DFT results

Compound, Symmetry, Method, Result
Zn2GeSe4, No. 121, r2SCAN, lattice vibrational free energy at 50 K 28 meV per atom; lattice vibrational free energy at 100 K 24 meV per atom; lattice vibrational free energy at 200 K 2 meV per atom; lattice vibrational free energy at 298 K -30 meV per atom; lattice vibrational free energy at 600 K -173 meV per atom; lattice vibrational free energy at 1000 K -422 meV per atom
Cr3Rh, No. 223, r2SCAN, lattice vibrational free energy at 50 K 35 meV per atom; lattice vibrational free energy at 100 K 32 meV per atom; lattice vibrational free energy at 200 K 17 meV per atom; lattice vibrational free energy at 298 K -8 meV per atom; lattice vibrational free energy at 600 K -130 meV per atom; lattice vibrational free energy at 1000 K -350 meV per atom
TlBiSe2, No. 166, r2SCAN+rVV10, lattice vibrational free energy at 50 K 14 meV per atom; lattice vibrational free energy at 100 K 4 meV per atom; lattice vibrational free energy at 200 K -31 meV per atom; lattice vibrational free energy at 298 K -78 meV per atom; lattice vibrational free energy at 600 K -266 meV per atom; lattice vibrational free energy at 1000 K -576 meV per atom
WO3, No. 19, r2SCAN, lattice vibrational free energy at 50 K 75 meV per atom; lattice vibrational free energy at 100 K 74 meV per atom; lattice vibrational free energy at 200 K 65 meV per atom; lattice vibrational free energy at 298 K 49 meV per atom; lattice vibrational free energy at 600 K -34 meV per atom; lattice vibrational free energy at 1000 K -198 meV per atom
Ba3GeS5, No. 140, r2SCAN+rVV10, lattice vibrational free energy at 50 K 30 meV per atom; lattice vibrational free energy at 100 K 24 meV per atom; lattice vibrational free energy at 200 K 2 meV per atom; lattice vibrational free energy at 298 K -31 meV per atom; lattice vibrational free energy at 600 K -176 meV per atom; lattice vibrational free energy at 1000 K -427 meV per atom
Ni2Ge, No. 62, r2SCAN, lattice vibrational free energy at 50 K 33 meV per atom; lattice vibrational free energy at 100 K 30 meV per atom; lattice vibrational free energy at 200 K 14 meV per atom; lattice vibrational free energy at 298 K -14 meV per atom; lattice vibrational free energy at 600 K -141 meV per atom; lattice vibrational free energy at 1000 K -368 meV per atom
Tl2MnF5·H2O, No. 63, r2SCAN+U+rVV10, lattice vibrational free energy at 50 K 90 meV per atom; lattice vibrational free energy at 100 K 86 meV per atom; lattice vibrational free energy at 200 K 68 meV per atom; lattice vibrational free energy at 298 K 43 meV per atom; lattice vibrational free energy at 600 K -72 meV per atom; lattice vibrational free energy at 1000 K -277 meV per atom
C16H24AgKN4O12, No. 87, r2SCAN+rVV10, lattice vibrational free energy at 50 K 200 meV per atom; lattice vibrational free energy at 100 K 199 meV per atom; lattice vibrational free energy at 200 K 192 meV per atom; lattice vibrational free energy at 298 K 181 meV per atom; lattice vibrational free energy at 600 K 126 meV per atom; lattice vibrational free energy at 1000 K 15 meV per atom
Zr3NbC4, No. 166, r2SCAN, lattice vibrational free energy at 50 K 69 meV per atom; lattice vibrational free energy at 100 K 68 meV per atom; lattice vibrational free energy at 200 K 61 meV per atom; lattice vibrational free energy at 298 K 47 meV per atom; lattice vibrational free energy at 600 K -32 meV per atom; lattice vibrational free energy at 1000 K -193 meV per atom
Ba2V2O7, No. 2, r2SCAN, lattice vibrational free energy at 50 K 65 meV per atom; lattice vibrational free energy at 100 K 62 meV per atom; lattice vibrational free energy at 200 K 49 meV per atom; lattice vibrational free energy at 298 K 28 meV per atom; lattice vibrational free energy at 600 K -72 meV per atom; lattice vibrational free energy at 1000 K -259 meV per atom
CaGe(SO4)3, No. 161, r2SCAN, lattice vibrational free energy at 50 K 97 meV per atom; lattice vibrational free energy at 100 K 95 meV per atom; lattice vibrational free energy at 200 K 87 meV per atom; lattice vibrational free energy at 298 K 74 meV per atom; lattice vibrational free energy at 600 K 1 meV per atom; lattice vibrational free energy at 1000 K -146 meV per atom
AuAsO3, C2/m, r2SCAN, lattice vibrational free energy at 50 K 71 meV per atom; lattice vibrational free energy at 100 K 69 meV per atom; lattice vibrational free energy at 200 K 59 meV per atom; lattice vibrational free energy at 298 K 42 meV per atom; lattice vibrational free energy at 600 K -45 meV per atom; lattice vibrational free energy at 1000 K -215 meV per atom
La2RhIn8, No. 123, r2SCAN, lattice vibrational free energy at 50 K 18 meV per atom; lattice vibrational free energy at 100 K 11 meV per atom; lattice vibrational free energy at 200 K -18 meV per atom; lattice vibrational free energy at 298 K -59 meV per atom; lattice vibrational free energy at 600 K -229 meV per atom; lattice vibrational free energy at 1000 K -514 meV per atom
BaMn2O3, No. 71, r2SCAN+U, lattice vibrational free energy at 50 K 46 meV per atom; lattice vibrational free energy at 100 K 44 meV per atom; lattice vibrational free energy at 200 K 31 meV per atom; lattice vibrational free energy at 298 K 8 meV per atom; lattice vibrational free energy at 600 K -101 meV per atom; lattice vibrational free energy at 1000 K -304 meV per atom
chalcopyrite NaPN2, No. 122, r2SCAN, lattice vibrational free energy at 50 K 95 meV per atom; lattice vibrational free energy at 100 K 95 meV per atom; lattice vibrational free energy at 200 K 89 meV per atom; lattice vibrational free energy at 298 K 77 meV per atom; lattice vibrational free energy at 600 K 11 meV per atom; lattice vibrational free energy at 1000 K -127 meV per atom
HgZnSeS, No. 160, r2SCAN+rVV10, lattice vibrational free energy at 50 K 26 meV per atom; lattice vibrational free energy at 100 K 19 meV per atom; lattice vibrational free energy at 298 K -44 meV per atom; lattice vibrational free energy at 600 K -200 meV per atom; lattice vibrational free energy at 1000 K -466 meV per atom
La3(BO3)S3, No. 2, r2SCAN, lattice vibrational free energy at 50 K 60 meV per atom; lattice vibrational free energy at 100 K 58 meV per atom; lattice vibrational free energy at 200 K 44 meV per atom; lattice vibrational free energy at 298 K 21 meV per atom; lattice vibrational free energy at 600 K -86 meV per atom; lattice vibrational free energy at 1000 K -282 meV per atom
CaCuO2, No. 123, r2SCAN, lattice vibrational free energy at 50 K 54 meV per atom; lattice vibrational free energy at 100 K 53 meV per atom; lattice vibrational free energy at 200 K 43 meV per atom; lattice vibrational free energy at 298 K 25 meV per atom; lattice vibrational free energy at 600 K -70 meV per atom; lattice vibrational free energy at 1000 K -252 meV per atom
CuAlTeS, I212121, r2SCAN, lattice vibrational free energy at 50 K 36 meV per atom; lattice vibrational free energy at 100 K 32 meV per atom; lattice vibrational free energy at 200 K 13 meV per atom; lattice vibrational free energy at 298 K -16 meV per atom; lattice vibrational free energy at 600 K -147 meV per atom; lattice vibrational free energy at 1000 K -380 meV per atom
K3NbS4, No. 62, r2SCAN+rVV10, lattice vibrational free energy at 50 K 31 meV per atom; lattice vibrational free energy at 100 K 26 meV per atom; lattice vibrational free energy at 200 K 3 meV per atom; lattice vibrational free energy at 298 K -30 meV per atom; lattice vibrational free energy at 600 K -173 meV per atom; lattice vibrational free energy at 1000 K -423 meV per atom
CaSF, No. 64, r2SCAN, lattice vibrational free energy at 50 K 42 meV per atom; lattice vibrational free energy at 100 K 40 meV per atom; lattice vibrational free energy at 200 K 27 meV per atom; lattice vibrational free energy at 298 K 5 meV per atom; lattice vibrational free energy at 600 K -106 meV per atom; lattice vibrational free energy at 1000 K -311 meV per atom
ZnVSiO5, No. 2, r2SCAN+U, lattice vibrational free energy at 50 K 82 meV per atom; lattice vibrational free energy at 100 K 80 meV per atom; lattice vibrational free energy at 200 K 73 meV per atom; lattice vibrational free energy at 298 K 59 meV per atom; lattice vibrational free energy at 600 K -16 meV per atom; lattice vibrational free energy at 1000 K -168 meV per atom
PdSb2F12, P-1, r2SCAN+rVV10, lattice vibrational free energy at 50 K 56 meV per atom; lattice vibrational free energy at 100 K 53 meV per atom; lattice vibrational free energy at 200 K 40 meV per atom; lattice vibrational free energy at 298 K 18 meV per atom; lattice vibrational free energy at 600 K -88 meV per atom; lattice vibrational free energy at 1000 K -284 meV per atom
Sr5Al2As6, Pbam, r2SCAN+rVV10, lattice vibrational free energy at 50 K 27 meV per atom; lattice vibrational free energy at 100 K 23 meV per atom; lattice vibrational free energy at 200 K 1 meV per atom; lattice vibrational free energy at 298 K -31 meV per atom; lattice vibrational free energy at 600 K -174 meV per atom; lattice vibrational free energy at 1000 K -423 meV per atom
trigonal Ge2Sb2Te5, -, r2SCAN+rVV10, lattice vibrational free energy at 50 K 17 meV per atom; lattice vibrational free energy at 100 K 9 meV per atom; lattice vibrational free energy at 200 K -22 meV per atom; lattice vibrational free energy at 298 K -65 meV per atom; lattice vibrational free energy at 600 K -240 meV per atom; lattice vibrational free energy at 1000 K -533 meV per atom
CaPd2P2, No. 139, r2SCAN, lattice vibrational free energy at 50 K 33 meV per atom; lattice vibrational free energy at 100 K 29 meV per atom; lattice vibrational free energy at 200 K 10 meV per atom; lattice vibrational free energy at 298 K -19 meV per atom; lattice vibrational free energy at 600 K -152 meV per atom; lattice vibrational free energy at 1000 K -387 meV per atom
InTeBr, No. 14, r2SCAN+rVV10, lattice vibrational free energy at 50 K 17 meV per atom; lattice vibrational free energy at 100 K 8 meV per atom; lattice vibrational free energy at 200 K -25 meV per atom; lattice vibrational free energy at 298 K -69 meV per atom; lattice vibrational free energy at 600 K -249 meV per atom; lattice vibrational free energy at 1000 K -547 meV per atom
fluorite CeO2, -, r2SCAN, lattice vibrational free energy at 50 K 55 meV per atom; lattice vibrational free energy at 100 K 54 meV per atom; lattice vibrational free energy at 200 K 44 meV per atom; lattice vibrational free energy at 298 K 25 meV per atom; lattice vibrational free energy at 600 K -69 meV per atom; lattice vibrational free energy at 1000 K -252 meV per atom
TbCrO3, Pnma, r2SCAN+U, lattice vibrational free energy at 50 K 67 meV per atom; lattice vibrational free energy at 100 K 66 meV per atom; lattice vibrational free energy at 200 K 58 meV per atom; lattice vibrational free energy at 298 K 43 meV per atom; lattice vibrational free energy at 600 K -40 meV per atom; lattice vibrational free energy at 1000 K -205 meV per atom
RbRa2Ni2F9, No. 160, r2SCAN+U, lattice vibrational free energy at 50 K 39 meV per atom; lattice vibrational free energy at 100 K 36 meV per atom; lattice vibrational free energy at 200 K 19 meV per atom; lattice vibrational free energy at 298 K -7 meV per atom; lattice vibrational free energy at 600 K -129 meV per atom; lattice vibrational free energy at 1000 K -349 meV per atom
BiCoSbO6, No. 102, r2SCAN+U, lattice vibrational free energy at 50 K 66 meV per atom; lattice vibrational free energy at 100 K 65 meV per atom; lattice vibrational free energy at 200 K 56 meV per atom; lattice vibrational free energy at 298 K 40 meV per atom; lattice vibrational free energy at 600 K -46 meV per atom; lattice vibrational free energy at 1000 K -215 meV per atom
grossite CaAl4O7, -, r2SCAN, lattice vibrational free energy at 50 K 87 meV per atom; lattice vibrational free energy at 100 K 86 meV per atom; lattice vibrational free energy at 200 K 80 meV per atom; lattice vibrational free energy at 298 K 68 meV per atom; lattice vibrational free energy at 600 K -1 meV per atom; lattice vibrational free energy at 1000 K -145 meV per atom